With LDA, we obtain for GeMo3Si5 (010) (Imm2, No. 44) (19.3 Å thick film) (remark: doubtful: it includes the strain energy of another functional's geometry) a surface energy per unit area of 3.1 J/m2. With r2SCAN, we obtain for Fe3InN (100) (Pm-3m, No. 221) a surface energy per unit area of 1.1 J/m2. Calculations on the (001) surface of chalcopyrite ZnSnAs2 (I-42d) with r2SCAN yield a surface energy per unit area of 0.7 J/m2. Calculations on Ag9KZn2 (112) (I4_1/amd, No. 141) with r2SCAN yield a surface energy per unit area of 0.8 J/m2. Calculations on the (001) surface of Cs3Sc8Zr4O8N8 (Cm) with r2SCAN+rVV10 yield a surface energy per unit area of 0.3 J/m2. With PET-OMat-S (machine-learned potential), we obtain for CoI2O6 (001) (P2_1, No. 4) (9.3 Å thick film) a surface energy per unit area of 0.5 J/m2. Calculations on Ga2LaMg3 (201) (C2/m, No. 12) with r2SCAN yield a surface energy per unit area of 0.9 J/m2. Calculations on As2InSe6 (130) (C2/c, No. 15) with r2SCAN+rVV10 yield a surface energy per unit area of 0.2 J/m2.